compound & symmetry & functional & result \\
\hline
orthorhombic Y$_{3}$CTe & Cmcm & r2SCAN & cohesive energy 5.35 eV/atom; density 5.74 g/cm³; formation energy with spin-orbit coupling -0.897 eV/atom \\
monoclinic K$_{2}$BaNpSe$_{4}$ & P2/m & r2SCAN+rVV10 & cohesive energy 4.25 eV/atom; density 4.92 g/cm³; formation energy with spin-orbit coupling -1.784 eV/atom \\
monoclinic Ba$_{3}$AuI$_{2}$ & C2/m & r2SCAN+rVV10 & cohesive energy 3.56 eV/atom; density 5.68 g/cm³; formation energy with spin-orbit coupling -1.323 eV/atom \\
Rb3AuH & P21/m & r2SCAN+rVV10 & cohesive energy 1.84 eV/atom; density 3.28 g/cm³ \\